- Ca2Al(OH)6I·2H2O in P1: r²SCAN+rVV10 energy above hull 0.0 meV/atom, cohesive energy 4.30 eV/atom, density 2.49 g/cm³, formation energy with spin-orbit coupling -1.759 eV/atom; vs experiment: Ca2Al(OH)6I(H2O)2 (iodoaluminate AFm, R-3): density 2.421 g/cm³ (X-ray diffraction)
- barium calcium titanium oxide (BaCa2Ti2O7) in I4/mmm: DFT-HSE06 calculated least direct gap 3.54 eV, calculated band gap with spin-orbit coupling 3.25 eV
- lithium niobium oxide (Li5NbO5) in C2/m, negative charge carriers (e⁻): HSE06 + spin-orbit coupling Seebeck coefficient at 600 K (doping 1e+18 per cm³) -722 μV/K, Seebeck coefficient at 600 K (doping 1e+19 per cm³) -524 μV/K, Seebeck coefficient at 600 K (doping 1e+20 per cm³) -329 μV/K, Seebeck coefficient at 600 K (doping 1e+21 per cm³) -152 μV/K
- BaGa(BO3)F2 in P63/m, B vacancy: DFT-HSE06 transition level above valence band (+2/+1) 1.78 eV, transition level below conduction band (+2/+1) 5.43 eV, transition level above valence band (+1/-1) 3.08 eV, transition level below conduction band (+1/-1) 4.13 eV, transition level above valence band (-1/-3) 4.27 eV, transition level below conduction band (-1/-3) 2.94 eV
- ε-Fe2N, single aluminum impurity atom: DFT-r2SCAN (remark: it replaces Fe; with a chemical potential of -0.04 eV for the replaced atom) heat of solution from its element -0.65 eV
- Zn2Al2S5 in P21: DFT-r2SCAN mean Bader charge (Zn) 0.97 e, mean Bader charge (Al) 2.35 e, mean Bader charge (S) -1.33 e
- hafnium cobalt germanide (Hf4Co7Ge6) in Im-3m, vanadium substituting for Co (6-fold site), 14.3% V: DFT-r2SCAN (remark: doubtful: the average over energy may be far from the value at the Fermi level itself, and can even change the other way) density of states within about 0.4 eV of the Fermi level 0.703 states/eV per atom
- intermetallic Pr3MnBi5 in P6_3/mcm: r²SCAN+rVV10 states at the Fermi level per eV per atom of its element (Pr 5d) 0.32, states at the Fermi level per eV per atom of its element (Mn 3d) 0.19, states at the Fermi level per eV per atom of its element (Bi 6s) 0.014, states at the Fermi level per eV per atom of its element (Bi 6p) 0.40
- zinc molybdenum fluoride (ZnMoF5) in P2_1/c: r²SCAN+U electron effective mass 0.60 electron masses
- C10H6Cl6CoN2 in P-4b2: r²SCAN+rVV10 highest phonon frequency 3207 cm-1, mean phonon frequency 854 cm-1, Debye temperature of the mean phonon frequency 1638 K, widest phonon gap 1602 cm-1, zero point energy 158.8 meV/atom, isochoric specific heat at 298 K 0.739 J/(g K)
- platinum boride (Pt3B) in P222_1, neutral H in an interstitial position (H_i), 32-atom cell: optB88-vdW density of states within about 0.4 eV of the Fermi level 0.431 states/eV per atom
- Li/GaP(100): r²SCAN with HSE06 band edges (remark: this method failed a lab check: a barrier's change between two contacts on one III–V crystal; this method failed a lab check: a barrier's change between two nitrides or other such compounds on Si or Ge) electron barrier 0.828 eV, hole barrier 1.41 eV
- hexagonal NbN(10-12)/cubic BaZrO3(100), lattice match 2: r²SCAN+rVV10 (remark: this method failed a lab check: work of separation) work of separation 2.78 J/m²
- Ag2In2GeO6 in C2/m: DFT-r2SCAN hole mass (at 6° from [10−1]) 1.4 m_e, hole mass (along b) 1.5 m_e, hole mass (at 2° from [101]) 4.5 m_e
- C8H12N2O6 in P2_1: r²SCAN+rVV10 calculated least direct gap 4.67 eV
- sodium calcium cesium chloride (NaCa2CsCl6) in R3: SCAN (remark: doubtful: it includes the strain energy of another functional's geometry) formation energy -2.51 eV per atom
- C4H12Cl4Se2Te in P2_1/c: r²SCAN+rVV10 electrons per atom (filled shells, Te 5p) 2.8, electrons per atom (filled shells, Se 4p) 3.8, electrons per atom (filled shells, Cl 3p) 5.5, band centre from the valence band top (filled shells, Cl 3p) -2.42 eV
- cubic RuSi(100)/orthorhombic RuAl2(111): r²SCAN+rVV10 with HSE06 band edges valence offset (film less substrate) -0.554 eV, conduction offset (film less substrate) -0.452 eV
- Pd3PtGe in C2/m: DFT-r2SCAN colour CIELAB (L*) 80, colour CIELAB (a*) 2, colour CIELAB (b*) 4, colour CIELAB (C*) 5
- orthorhombic NbB(111)/orthorhombic TaB(111): r²SCAN+rVV10 work of separation 7.10 J/m², shortest distance across 1.89 Å, contact potential -0.186 eV
- TiGe3O8 in P2_1/c: DFT-HSE06 calculated band gap 3.61 eV
- chromium sulfide (CrS2), two-dimensional (2D) nanosheet: PET-OMat-S (machine-learned potential) (remark: not the ground state) lowest optical phonon at the zone centre (negative if imaginary) 177.1 cm⁻¹
- FeB-type MnB in Pnma: SCAN magnetic moment 1.03 μB per atom; vs experiment: saturation moment per atom 0.96 μB (extrapolated to 0 K)
- Ti6SiSb2 in P-62m: DFT-r2SCAN interband ε2 (3 eV) 15, interband ε2 (5 eV) 11